{"compound": "Cs2KOsO6", "space_group": "P-421m, No. 113", "method": "r2SCAN", "mass per unit volume [g cm⁻³]": 5.25, "energy above the lowest-energy combination of other phases [meV per atom]": 30, "E_coh per atom [eV per atom]": 4.16}
{"compound": "Ag2Hg2SiTeS4", "space_group": "P21, No. 4", "method": "r2SCAN", "mass per unit volume [g cm⁻³]": 6.08, "energy above the lowest-energy combination of other phases [meV per atom]": 35, "E_coh per atom [eV per atom]": 2.88}